DFT results

Q: What does PBE give for tetragonal copper cadmium titanium telluride Cu₂CdTiTe₄ (space group I-42m)?
A: The volume of the conventional unit cell is 474.6 Å³ and the number of atoms in the cell is 16.

Q: What does r²SCAN give for Tl2PdHgCl6 (space group C2/m)?
A: The volume of the unit cell is 580.1 Å³ and the number of formula units Z is 2.

Q: What does r²SCAN give for tetragonal CsAgF₄ (cesium tetrafluoroargentate(III)) (space group P4/mmm)?
A: The unit cell volume is 111.5 Å³ and the number of atoms in the cell is 6.

Task: estimate the r²SCAN result for PtNi2In (space group I-4m2).
Answer: cell volume V 111.9 Å³ and number of formula units Z 2

Task: estimate the PBE result for rhombohedral Li-Ga compound Li₃Ga (space group R-3m).
Answer: cell volume (hexagonal axes, 24 atoms) 385.7 Å³

Task: estimate the r²SCAN result for orthorhombic Mg-Ag-Zn compound Mg₂Ag₃Zn₃ (space group Pmmm).
Answer: cell volume V (8 atoms) 131.1 Å³ and volume per atom 16.39 Å³

Task: estimate the r2SCAN+rVV10 result for trigonal lutetium bismuth oxide Lu₂BiO₂ (space group P-3m1).
Answer: unit-cell volume 90.25 Å³, number of formula units Z 1 and volume per atom 18.05 Å³

Q: What does r²SCAN give for tetragonal barium vanadium carbide BaVC (space group P4/nmm)?
A: The unit cell volume is 2079 Å³ and the number of atoms in the cell is 78.

Task: estimate the r2SCAN+rVV10 result for orthorhombic yttrium zinc nickel selenide Y₂ZnNiSe₅ (space group Cmc2₁).
Answer: cell volume (36 atoms) 799.9 Å³ and volume per atom 22.22 Å³

Q: What does r2SCAN+U+rVV10 give for monoclinic lithium titanium chloride LiTi₂Cl₆ (space group C2)?
A: The unit-cell volume (36 atoms) is 789.5 Å³.

Q: What does PBEsol give for hexagonal Ti-V-Ir compound TiVIr₆ (space group P-6m2)?
A: The conventional cell volume (8 atoms) is 110.8 Å³.

Q: What does r²SCAN give for tetragonal lead copper iron selenide PbCu₂FeSe₄ (space group I-42m)?
A: The volume of the unit cell (16 atoms) is 382.9 Å³.

Q: What does HSE06 give for hexagonal Sr-Pt-Cd compound SrPt₂Cd₃ (space group P6/mmm)?
A: The unit-cell volume (Z = 1) is 133.7 Å³.

Task: estimate the HSEsol result for tetragonal zinc beryllium oxide ZnBeO₂ (space group I-42d).
Answer: cell volume V 140.5 Å³ and number of atoms in the cell 16

Task: estimate the LDA result for CaGaGeH (space group P3m1).
Answer: unit-cell volume (Z = 1) 65.40 Å³ and volume per atom 16.35 Å³

Task: estimate the r²SCAN result for tetragonal Sc-Zr-Zn compound ScZr₂Zn₃ (space group P4/mmm).
Answer: volume of the conventional unit cell (6 atoms) 110.1 Å³

Q: What does r2SCAN+rVV10 give for orthorhombic AlNbO₄ (aluminum niobate) (space group Pbcn)?
A: The volume of the unit cell is 239.5 Å³, the number of formula units Z is 4 and the volume per atom is 9.980 Å³.

Q: What does r²SCAN give for orthorhombic rhenium phosphide ReP₂ (space group Pnnm)?
A: The unit cell volume is 91.20 Å³ and the number of formula units Z is 2.

Q: What does r2SCAN+SOC give for GaAl3PSb3 (space group R3m)?
A: The unit-cell volume (hexagonal axes, 24 atoms) is 651.1 Å³.

Task: estimate the r²SCAN result for monoclinic lithium calcium yttrium fluoride LiCaYF₆ (space group C2/c).
Answer: unit-cell volume (36 atoms) 452.5 Å³ and volume per atom 12.57 Å³

Q: What does r2SCAN+D3(BJ) give for monoclinic Al₃GaGe₄Se₄ (space group Pm)?
A: The unit cell volume is 289.4 Å³, the number of formula units Z is 1 and the volume per atom is 24.12 Å³.

Task: estimate the GFN1-xTB (tight binding) result for In4As3Bi (space group P-43m).
Answer: unit cell volume 250.9 Å³ and number of atoms in the cell 8

Task: estimate the r²SCAN result for tetragonal Sc-Co-Pd compound Sc₅Co₄Pd (space group P4/mmm).
Answer: volume of the unit cell (10 atoms) 154.6 Å³

Task: estimate the r2SCAN+rVV10 result for α-cesium antimony chloride (space group P-3m1).
Answer: unit cell volume (Z = 1) 449.4 Å³

Q: What does PBEsol give for monoclinic Al₄BPSb₄ (space group Cm)?
A: The unit cell volume (Z = 2) is 503.0 Å³.

Q: What does r²SCAN give for WCo2Ni (space group P4/mmm)?
A: The volume of the conventional unit cell is 45.61 Å³ and the number of atoms in the cell is 4.

Q: What does PET-MAD-S 1.6 (machine-learned potential) give for rhombohedral AlAs₂B₄P₃ (space group R3m)?
A: The unit cell volume (hexagonal axes) is 419.9 Å³ and the number of atoms in the cell is 30.

Task: estimate the MACE-MPA-0 (machine-learned potential) result for Mn2FeNbO6 (space group R3) (remark: not the ground state).
Answer: unit-cell volume (hexagonal axes) 353.5 Å³ and number of formula units Z 3

Q: What does r²SCAN give for triclinic CO₄Si (space group P1)?
A: The volume of the conventional unit cell (12 atoms) is 141.8 Å³ and the volume per atom is 11.82 Å³.

Q: What does r2SCAN+U give for tetragonal barium strontium iron oxide BaSr₂Fe₂O₆ (space group I4/mmm)?
A: The unit cell volume (Z = 2) is 320.1 Å³.

Task: estimate the r²SCAN result for orthorhombic magnesium iridium germanide MgIr₃Ge₂ (space group Pnma).
Answer: volume of the unit cell (Z = 4) 370.3 Å³ and volume per atom 15.43 Å³

Q: What does PBEsol give for orthorhombic CaIPSr (space group Pmm2)?
A: The volume of the unit cell is 165.1 Å³, the number of formula units Z is 1 and the volume per atom is 41.27 Å³.